{"compound": "ordered Ta3Ga0.5Al0.5", "space_group": "R-3", "method": "r²SCAN", "ε_2 at 0.5 eV excluding the intraband (Drude) term": 100, "ε_2 at 0.75 eV excluding the intraband (Drude) term": 58, "ε_2 at 1 eV excluding the intraband (Drude) term": 29, "ε_2 at 1.25 eV excluding the intraband (Drude) term": 27, "ε_2 at 1.5 eV excluding the intraband (Drude) term": 24, "ε_2 at 2 eV excluding the intraband (Drude) term": 27}
{"compound": "Sr2CuO2Br", "space_group": "R-3m", "system": "F-on-O substitution (FO)", "method": "r²SCAN with HSE06 band edges", "0–0 transition energy for hole capture starting from charge state 0 [eV]": 2.95, "Franck-Condon shift d_FC for capture of a hole by a center of charge 0 [eV]": 0.96, "emission peak energy for radiative hole capture in charge state 0 [eV]": 1.99, "photoluminescence linewidth at 300 K for recombination of a valence-band hole with the defect in charge state 0 [eV]": 0.55}
{"compound": "melt-quenched amorphous SiO2-CaO (29 mol% CaO, balance SiO2)", "method": "r²SCAN+rVV10", "remark": "a learned potential made the glass", "mass density [g/cm^3]": 2.58}
{"compound": "BaTb2Mn2O7", "space_group": "C2/m", "method": "r²SCAN+U", "V_zz(Ba) [×10²¹ V/m²]": 10.9, "Ba-site field-gradient asymmetry parameter": 0.40, "magnitude of C_Q(Ba) [MHz]": 61.9, "max. NQR freq. (Ba) [MHz]": 31.8, "V_zz(Mn) [×10²¹ V/m²]": 0.73, "Mn-site field-gradient asymmetry parameter": 0.82}
{"compound": "Sb2OS2", "space_group": "P4/nmm", "method": "r²SCAN+rVV10 shifted to the HSE06 gap", "zero-frequency electronic refractive index": 5.50, "ε_inf": 30.3, "real refractive index (589 nm)": 2.74, "birefringence in the long-wavelength limit": 3.211, "birefringence at 589 nm": 0.668, "lowest photon energy with direct absorption coefficient α_dir ≥ 1 μm⁻¹ [eV]": 0.47, "experiment": "Sb2OS2 (kermesite, P-1): refractive index 2.75 (at 589 nm, anisotropic crystal)"}
{"compound": "NdScO3", "space_group": "Pnma", "system": "electrons", "method": "HSE", "thermopower at 900 K for a doping level of 1e+18 cm⁻³ [μV K⁻¹]": -816, "thermopower at 900 K for a doping level of 1e+19 cm⁻³ [μV K⁻¹]": -617, "thermopower at 900 K for a doping level of 1e+20 cm⁻³ [μV K⁻¹]": -419, "thermopower at 900 K for a doping level of 1e+21 cm⁻³ [μV K⁻¹]": -222}
{"compound": "Ca4Ag3Au", "space_group": "Pmm2", "method": "r²SCAN", "unscreened plasma energy of the conduction electrons [eV]": 4.65, "smallest eigenvalue of the unscreened plasma frequency tensor [eV]": 4.13, "−ε′/ε″ (633 nm)": 0.87, "total solar absorptance of an opaque surface [%]": 31, "luminous transmittance T_lum for a 10 nm thin film [%]": 41, "mean interband ε″ (800–2500 nm)": 27}
{"compound": "ZnGaSnSb3", "space_group": "Imm2", "method": "r²SCAN", "net magnetic moment μ [μB/atom]": 0.00}
{"compound": "ErIr2Pt", "space_group": "P4/mmm", "system": "(2 1 2) surface plane", "method": "GGA-PBEsol", "surface energy γ [J/m2]": 2.14}
{"compound": "Co2NiCu3", "space_group": "P3m1", "system": "(11-20) surface, 7.4 Å film", "method": "GGA-PBEsol", "work function Φ [eV]": 4.52}
{"compound": "Th(TeO3)2", "space_group": "P21/c", "method": "r²SCAN", "remark": "without LO-TO splitting", "ω_max(Γ) [cm-1]": 795}
{"compound": "V5CrFe2", "space_group": "I4/mmm", "method": "r²SCAN", "mean Bader charge on vanadium atoms [e]": 0.45, "mean Bader charge on chromium atoms [e]": -0.49, "mean Bader charge on iron atoms [e]": -0.88}
{"compound": "Cu2(CH4N2S)(CN)2", "space_group": "P2_1", "method": "r²SCAN", "effective mass of electrons [m_0]": 0.83}
{"compound": "BaGaGe", "space_group": "P63/mmc", "system": "(10-14) surface", "method": "r²SCAN+rVV10", "work function Φ [eV]": 3.18}
{"compound": "Cu2MnCl6", "space_group": "P2_1/c", "method": "r²SCAN+U", "first-neighbor distance r(Cu–Cl) [Å]": 2.29, "first-neighbor distance r(Mn–Cl) [Å]": 2.45}
{"compound": "PdAsSe", "space_group": "P2_13", "system": "(1 1 0) surface plane, outermost layer Se, subsurface Pd2AsSe", "method": "r²SCAN", "surface energy γ [J/m2]": 0.76}